According to r2SCAN+rVV10, a film of bismuth tetratitanate (201) on silicon(111) has a shortest distance across of 1.66 Å. At the r2SCAN+rVV10 level, a film of lithium(110) on aluminum nitride (10-10) shows a shortest distance across of 1.91 Å and an interface dipole of -0.58 eV. According to r2SCAN+rVV10, Cmcm TiSi2(001) on P-4m2 Si3Ge(210) [diamond structure (310)] has a shortest distance across of 2.30 Å and an interface dipole of -0.04 eV. According to r2SCAN+rVV10, a film of TiW(100) [bcc (100)] on aluminum nitride (10-10) has a shortest distance across of 2.19 Å and an interface dipole of 0.554 eV. According to r2SCAN+rVV10, a film of cobalt distannide (101) on Cu2HgSiSe4(010) has a shortest distance across of 2.37 Å and an interface dipole of -0.07 eV. At the r2SCAN+rVV10 level, a film of titanium nitride (100) on thallium iodide (001) shows a shortest distance across of 3.14 Å and an interface dipole of -0.604 eV. According to r2SCAN+rVV10, a film of rhodium(110) on SiGe(110) has a shortest distance across of 2.28 Å and an interface dipole of -0.37 eV. According to r2SCAN+rVV10, Fm-3m Ag(100) on Fm-3m NaI(100) has a shortest distance across of 3.08 Å and an interface dipole of 0.954 eV. According to r2SCAN+rVV10, a film of β-MoTe2(001) on titanium disulfide (0001) has a shortest distance across of 3.41 Å and an interface dipole of -1.14 eV. At the r2SCAN+rVV10 level, a film of indium(101) on hexagonal silicon nitride (10-10) shows a shortest distance across of 2.32 Å and an interface dipole of -1.36 eV. At the r2SCAN+rVV10 level, a film of diplatinum silicide (112) on strontium hydride chloride (001) shows a shortest distance across of 3.01 Å and an interface dipole of 0.32 eV. According to r2SCAN+rVV10, I4/mmm WSi2(001) on R-3c TeO3(01-12) has a shortest distance across of 1.59 Å and an interface dipole of -3.44 eV. At the r2SCAN+rVV10 level, a film of ditungsten boride (101) on barium hexafluorosilicate (11-20) shows a shortest distance across of 2.23 Å and an interface dipole of 0.769 eV. At the r2SCAN+rVV10 level, a film of titanium nitride (100) on AlInP2(100) [zincblende (110)] shows a shortest distance across of 2.68 Å and an interface dipole of -1.60 eV. At the r2SCAN+rVV10 level, a film of molybdenum diphosphide (010) on scandium tantalate (010), coincidence cell 2 shows a shortest distance across of 2.71 Å and an interface dipole of -0.388 eV. At the r2SCAN+rVV10 level, a film of silver(100) on neodymium metaborate (10-1) shows a shortest distance across of 2.61 Å and an interface dipole of 0.636 eV. At the r2SCAN+rVV10 level, a film of scandium trialuminide (100) on potassium fluoride (100) shows a shortest distance across of 2.12 Å and an interface dipole of 4.36 eV. According to r2SCAN+rVV10, P63/mmc Ti2AlN(0001) on I4/mmm La2O2Te(101) has a shortest distance across of 1.94 Å and an interface dipole of 3.74 eV. At the r2SCAN+rVV10 level, a film of Pt3Si(10-1) on lanthanum hafnate (110) shows a shortest distance across of 1.66 Å and an interface dipole of 2.26 eV. At the r2SCAN+rVV10 level, P-6m2 LiPd(10-10) on I-42m Cu2ZnSiTe4(001) shows a shortest distance across of 2.59 Å and an interface dipole of -0.42 eV. At the r2SCAN+rVV10 level, R-3m PtTe(0001) on F-43m BAs(111)B shows a shortest distance across of 2.12 Å and an interface dipole of -0.0998 eV. According to r2SCAN+rVV10, a film of CoPt(100) on hexagonal boron nitride (0001) has a shortest distance across of 2.42 Å and an interface dipole of 1.25 eV. According to r2SCAN+rVV10, a film of silver subfluoride (01-11) on hafnium triselenide (001) has a shortest distance across of 2.73 Å and an interface dipole of -0.596 eV. According to r2SCAN+rVV10, a film of platinum diselenide (0001) on tin disulfide (0001) has a shortest distance across of 3.55 Å and an interface dipole of -0.34 eV. According to r2SCAN+rVV10, a film of AuSn(10-11) on Cu2CdSiTe4(001) has a shortest distance across of 2.62 Å. At the r2SCAN+rVV10 level, P42/mnm IrO2(100) on P21/c Ca3WO6(010) shows a shortest distance across of 1.94 Å and an interface dipole of 2.20 eV. At the r2SCAN+rVV10 level, a film of scandium diboride (11-20) on 4H silicon carbide (11-20) shows a shortest distance across of 1.68 Å and an interface dipole of -0.950 eV. At the r2SCAN+rVV10 level, a film of Pt3Si(10-1) on trigonal silicon nitride (10-10) shows a shortest distance across of 1.73 Å and an interface dipole of 0.31 eV. At the r2SCAN+rVV10 level, a film of ruthenium aluminide (110) on BiAlO3(11-20) shows a shortest distance across of 1.76 Å. According to r2SCAN+rVV10, I41/amd Mg2NF(001) on P-4m2 InGaAs2(001) [zincblende (100)] has a shortest distance across of 1.99 Å. At the r2SCAN+rVV10 level, a film of InGaAs2(100) [zincblende (110)] on cuprous oxide (110) shows a shortest distance across of 2.27 Å. According to r2SCAN+rVV10, a film of zirconium(10-11) on cubic strontium zirconate (110) has a shortest distance across of 2.15 Å and an interface dipole of 1.17 eV.